Calculated properties

* rhombohedral LaAlIn2O6 (R-3): r2SCAN+D3(BJ)-ATM frequency of the lowest Γ-point optical mode (negative values denote imaginary frequencies) 104.9 cm-1, average ε∞ 3.749, polarization-averaged long-wavelength refractive index 1.936, extraordinary minus ordinary refractive index -0.026
* tetragonal ZrTaRu2 (P4/mmm): SevenNet-0 (machine-learned potential) frequency of the lowest Γ-point optical mode (negative values denote imaginary frequencies) 59.79 cm-1
* AgTlGeF6 (P312), -1.5% biaxial strain in the (0001) plane: DFT-r2SCAN frequency of the lowest Γ-point optical mode (negative values denote imaginary frequencies) -38.49 cm-1, average ε∞ 2.350, polarization-averaged long-wavelength refractive index 1.533, extraordinary minus ordinary refractive index -0.018
* rhombohedral RhAl3S6 (R-3), -0.8% [0001] uniaxial strain: DFT-PBEsol frequency of the lowest Γ-point optical mode (negative values denote imaginary frequencies) 142.7 cm-1
* tetragonal PdFeOTe (P4/nmm), -0.5% [110] uniaxial strain: DFT-PBEsol frequency of the lowest Γ-point optical mode (negative values denote imaginary frequencies) 34.96 cm-1
* cubic MgCuP (F-43m): PBEsol+D3(BJ) frequency of the lowest Γ-point optical mode (negative values denote imaginary frequencies) 156.8 cm-1
* InAl2NSb2 (Imm2): PET-MAD-S 1.6 (machine-learned potential) frequency of the lowest Γ-point optical mode (negative values denote imaginary frequencies) 71.91 cm-1
* trigonal CsKNaSb (P-3m1), -1.5% [11-20] uniaxial strain: PET-OMat-S (machine-learned potential) frequency of the lowest Γ-point optical mode (negative values denote imaginary frequencies) 30.79 cm-1
* LiY4Zn2Al (R-3m): PET-OMAD-S (machine-learned potential) frequency of the lowest Γ-point optical mode (negative values denote imaginary frequencies) 75.91 cm-1
* orthorhombic Ta3Nb5Pt2 (Amm2): DFT-r2SCAN frequency of the lowest Γ-point optical mode (negative values denote imaginary frequencies) 51.29 cm-1
* Al4S4TeSe (Cm), -1.5% biaxial strain in the (100) plane: rVV10 frequency of the lowest Γ-point optical mode (negative values denote imaginary frequencies) 39.05 cm-1
* tetragonal NbAuAl2 (P4/mmm), biaxial ε∥ = +2%, (100) plane: DFT-r2SCAN frequency of the lowest Γ-point optical mode (negative values denote imaginary frequencies) 66.62 cm-1
* Ru2Al3 (P-3m1): DFT-HSE06 frequency of the lowest Γ-point optical mode (negative values denote imaginary frequencies) 136.9 cm-1
* rhombohedral Sr2TeBr2 (R-3m): r2SCAN+D3(BJ) frequency of the lowest Γ-point optical mode (negative values denote imaginary frequencies) 55.06 cm-1
* tetragonal ZrHfSn (P4/nmm): DFT-PBEsol frequency of the lowest Γ-point optical mode (negative values denote imaginary frequencies) 77.88 cm-1, basal-plane resistivity due to electron-phonon scattering at 300 K 32.26 micro-ohm cm, ρc (phonon-limited, 300 K) 105.0 micro-ohm cm, electron-phonon coupling constant λ 0.470, electron mean free path at 300 K 4.339 nm
* tetragonal BaAuIn3 (I4mm), biaxial ε∥ = +1%, (110) plane: DFT-PBEsol frequency of the lowest Γ-point optical mode (negative values denote imaginary frequencies) 44.50 cm-1
* VIr7 (Fm-3m): GFN1-xTB (tight binding) frequency of the lowest Γ-point optical mode (negative values denote imaginary frequencies) 84.88 cm-1
* rhombohedral CdIn2SiO6 (R3), (0001)-plane biaxial strain: +2.25%, cell clamped out of plane: DFT-PBEsol frequency of the lowest Γ-point optical mode (negative values denote imaginary frequencies) 80.98 cm-1, average ε∞ 4.996, polarization-averaged long-wavelength refractive index 2.235
* tetragonal Mg4AuIn (I422): PET-OMat-S (machine-learned potential) frequency of the lowest Γ-point optical mode (negative values denote imaginary frequencies) 65.26 cm-1
* Sr6Se3TeS2 (C2/m): DFT-r2SCAN frequency of the lowest Γ-point optical mode (negative values denote imaginary frequencies) 61.17 cm-1
* tetragonal Sc3TiIr4 (P4/mmm): DFT-PBEsol frequency of the lowest Γ-point optical mode (negative values denote imaginary frequencies) 60.20 cm-1, basal-plane resistivity due to electron-phonon scattering at 300 K 21.90 micro-ohm cm, ρc (phonon-limited, 300 K) 7.769 micro-ohm cm, electron mean free path at 300 K 14.57 nm
* monoclinic Sr4ZnCdP2As2 (Pm): DFT-PBEsol frequency of the lowest Γ-point optical mode (negative values denote imaginary frequencies) 47.71 cm-1
* triclinic C12H4I4O2S4 (P-1): rVV10 frequency of the lowest Γ-point optical mode (negative values denote imaginary frequencies) 36.73 cm-1
* C6H14As4O4Te2 (P-1): rVV10 frequency of the lowest Γ-point optical mode (negative values denote imaginary frequencies) 10.30 cm-1
* tetragonal Lu2Mn2O3Se2 (I4/mmm): PET-OMat-S (machine-learned potential) (remark: not the ground state) frequency of the lowest Γ-point optical mode (negative values denote imaginary frequencies) -75.73 cm-1
* Mg2Cd3S5 (R-3m), on the lattice of Mg2Pb3S5: DFT-r2SCAN frequency of the lowest Γ-point optical mode (negative values denote imaginary frequencies) -82.46 cm-1
* trigonal Tl2ZrF6 (P-3m1), under 7.5 GPa: DFT-r2SCAN frequency of the lowest Γ-point optical mode (negative values denote imaginary frequencies) 60.40 cm-1, average ε∞ 3.236, polarization-averaged long-wavelength refractive index 1.799, extraordinary minus ordinary refractive index -0.047
* L12 Pt3Ga (Pm-3m): DFT-PBEsol frequency of the lowest Γ-point optical mode (negative values denote imaginary frequencies) 94.69 cm-1
* cubic NaCdIrH6 (F-43m): DFT-PBEsol frequency of the lowest Γ-point optical mode (negative values denote imaginary frequencies) 70.09 cm-1, average ε∞ 5.176, polarization-averaged long-wavelength refractive index 2.275, extraordinary minus ordinary refractive index 0.000
* tetragonal NbW5Mo2 (I4/mmm): DFT-PBEsol frequency of the lowest Γ-point optical mode (negative values denote imaginary frequencies) 117.3 cm-1, basal-plane resistivity due to electron-phonon scattering at 300 K 4.369 micro-ohm cm, ρc (phonon-limited, 300 K) 4.404 micro-ohm cm, electron-phonon coupling constant λ 0.246, electron mean free path at 300 K 20.59 nm
* monoclinic SrGa2O4 (strontium gallate) (P2_1/m), in the unit cell of SrIn2O4: DFT-PBEsol frequency of the lowest Γ-point optical mode (negative values denote imaginary frequencies) -149.7 cm-1, average ε∞ 4.205, polarization-averaged long-wavelength refractive index 2.050
* tetragonal Li2TlBiO4 (I-42m): DFT-HSE06 frequency of the lowest Γ-point optical mode (negative values denote imaginary frequencies) 95.92 cm-1